Calculated properties

tetragonal Pd4S (#114) by r²SCAN+SOC -> unit cell volume (Z = 2) 149.0 Å³, volume per atom 14.90 Å³
orthorhombic AlBa2Ge2 (#72) by r²SCAN -> unit cell volume 643.4 Å³, number of atoms in the cell 20, volume per atom 32.17 Å³
vacancy-ordered double perovskite Br6Cs2Te by LDA -> unit cell volume 1179 Å³, number of atoms in the cell 36
rhombohedral LiNaSe6Ta2 (#146) by MACE-MPA-0 (machine-learned potential) -> unit cell volume (hexagonal axes) 720.8 Å³, number of formula units Z 3, volume per atom 24.03 Å³
orthorhombic ordered In0.5Al0.5P0.5Sb0.5 (#25) by HSE12s -> unit cell volume 215.8 Å³, number of atoms in the cell 8, volume per atom 26.97 Å³
ScInSe2 (R-3m) by r²SCAN+rVV10 -> unit cell volume (hexagonal axes) 324.7 Å³, number of formula units Z 3
monoclinic Cl8HfZr (#3) by LDA -> unit cell volume 233.9 Å³, number of formula units Z 1
orthorhombic AgCoSi2 (#26) by GGA-PBEsol -> unit cell volume (8 atoms) 109.8 Å³